1. Ag1 Ca2 Cu1 F8 (space group P-1): r2SCAN meta-GGA shear modulus of elasticity 32.1 GPa, Young's modulus (Y) 82.4 GPa, negative ratio of transverse to axial strain 0.29, ρ 4.21 g cm⁻³, hydrostatic bulk modulus 62.7 GPa, universal elastic anisotropy index 0.65